* ZrRh (Pnma): r2SCAN unscreened Drude plasma frequency ħω_p 3.15 eV, smallest principal Drude plasma energy ħω_p 2.80 eV, lowest bulk plasmon energy 12.93 eV, solar absorptance α_s (opaque) 45 %, T_vis of a 10 nm film 22 %, spectral width of the hyperbolic regime 0.00 eV
* BeMn3O4 (P-43m): r²SCAN+U compression modulus 138 GPa
* Cu3Ta2O8 (P-1): HSE06 calculated minimum direct band gap 3.44 eV
* Rh10SnPb (C2/m), +1% [100] uniaxial strain: PET-OMat-S (machine-learned potential) wavenumber of the lowest-lying optical phonon at the Brillouin zone centre (negative if imaginary) 71.36 cm-1